DFT results

When KTiTaO$_{5}$ (Pnma) is calculated with r2SCAN meta-GGA, the unit cell volume is 473.0 Å³ and the number of atoms in the cell is 32.
When Mg$_{5}$LaY$_{2}$ (Fmmm) is calculated with PET-OMat-S (machine-learned potential), the unit cell volume is 865.2 Å³ and the number of formula units Z is 4.
We ran PET-OMAD-S+D3(BJ) (machine-learned potential) on In$_{2}$PSb (P3m1) and found that its unit cell volume is 115.1 Å³ and its number of formula units Z is 1.
When RuCu$_{8}$ (C2/m) is calculated with MACE-MPA-0 (machine-learned potential), the unit-cell volume is 221.6 Å³ and the number of formula units Z is 2.
We ran PET-OMAD-S (machine-learned potential) on TaNb$_{2}$W$_{2}$Ru (Cmmm) and found that its volume of the conventional unit cell (Z = 2) is 193.9 Å³.
We ran GGA-PBEsol on NiPtAl$_{12}$ (P$\bar{1}$) and found that its conventional cell volume is 213.2 Å³ and its number of formula units Z is 1.
When CoSn (Pm$\bar{3}$m) is calculated with DFT-LDA, the volume of the conventional unit cell is 29.28 Å³ and the number of atoms in the cell is 2.
We ran GGA-PBEsol on Al$_{2}$PSb (R3m) and found that its volume of the unit cell (hexagonal axes) is 295.5 Å³ and its number of formula units Z is 3.
When hcp wolfram is calculated with AM05, the unit-cell volume is 31.98 Å³ and the number of atoms in the cell is 2.
When AlVC2 (R-3m) is calculated with GGA-PBEsol, the cell volume (hexagonal axes) is 108.6 Å³, the number of atoms in the cell is 12 and the volume per atom is 9.051 Å³.
We ran r2SCAN meta-GGA on K$_{2}$Cm$_{2}$Ti$_{3}$O$_{10}$ (I4/mmm) and found that its unit-cell volume is 438.9 Å³, its number of atoms in the cell is 34 and its volume per atom is 12.91 Å³.
We ran GGA-PBEsol on MgB$_{2}$CGe (Pmn2$_{1}$) and found that its conventional cell volume (Z = 2) is 125.0 Å³ and its volume per atom is 12.50 Å³.
When Al$_{4}$CS$_{2}$O$_{2}$ (Cmc2$_{1}$) is calculated with rMS-RPBEl, the volume of the unit cell is 602.8 Å³ and the number of formula units Z is 4.
We ran optB86b-vdW on dolomite calcium magnesium dicarbonate and found that its unit cell volume (hexagonal axes) is 321.0 Å³ and its number of formula units Z is 3.
We ran vdW-DF2 on Cr$_{2}$Zn$_{2}$CoNi (Amm2) and found that its conventional cell volume is 154.6 Å³ and its number of formula units Z is 2.
When MoSSe (Pnma) is calculated with DFT-LDA, the cell volume V (Z = 4) is 199.0 Å³.